Computed values

Formula; Space group; Theory; L*; Redness (a*); b* coordinate in CIELAB colour space; Chroma (C*_ab)
Ba3Ag2Zn4; C2/m; r²SCAN; 85; 0.00; 7; 7
Ni21P6Sb2; Fm-3m; r²SCAN; 76; -2; 1; 2
Ag4Sn; I4/m; r²SCAN; 87; 2; 1; 2
AuSc2Zn2; I4mm; r²SCAN; 79; 1; 3; 3
NbCoGa5; P4/mmm; r²SCAN; 75; -3; 1; 3
Sr2GaSnP; P21/m; r²SCAN+rVV10; 68; 1; 0.00; 1
Cu2Au4Al; I4/mmm; r²SCAN; 83; 3; 9; 9
IrMo2Rh5; Amm2; r²SCAN; 86; 1; -3; 3
Ir3LaSi2; P6/mmm; r²SCAN; 82; 1; 9; 9
BaP2Rh3; C2/m; r²SCAN; 77; -1; 5; 6
GaGeHf; Cmcm; r²SCAN; 77; -1; -4; 4
Al4GaZn; Cmcm; r²SCAN; 94; 0.00; -2; 2
Ge2La7Ru2; Imm2; r²SCAN; 80; 1; 2; 2
RhSrZn; P4/nmm; r²SCAN; 74; -7; -3; 7
Y6CS5; C2/m; r²SCAN; 57; 40; 17; 44
AuH4Pd5; C2/m; r²SCAN; 81; -1; 5; 5
BrLaRh; R-3m; r²SCAN+rVV10; 78; 2; 7; 7
BPt4; I41/amd; r²SCAN; 79; 3; 6; 7
Ag5Ga3; Immm; r²SCAN; 88; 2; 1; 3
ordered CaIn0.75Ga0.25; P4/mmm; r²SCAN; 82; 9; 5; 10
Ag3Ga2Zn3; C2/m; r²SCAN; 90; 1; 1; 1
MgSb5Sc4; Immm; r²SCAN+rVV10; 72; -1; -1; 1
ErMgSn; I4/mmm; r²SCAN; 74; -3; 2; 4
Ag2AuLa2; Amm2; r²SCAN; 79; 1; 12; 13
AuNi4Pd; F-43m; r²SCAN; 83; -2; 2; 3
Al3Au2HfRhZr2; Amm2; r²SCAN; 75; 4; -2; 4
Al3Mo4; I4/mmm; r²SCAN; 76; 3; -4; 5
Ga3Mg5Sr2; P-4m2; r²SCAN; 84; -3; -2; 3
AlBaCu2Ga2; Cmcm; r²SCAN; 81; 0.00; 0.00; 0.00
Ni3ZnZr2; P63/mmc; r²SCAN; 84; -2; 5; 5
Mo3NbVW; P21/m; r²SCAN; 81; 0.00; 1; 1
SrMgPdZn; R3m; r²SCAN; 85; -1; 9; 9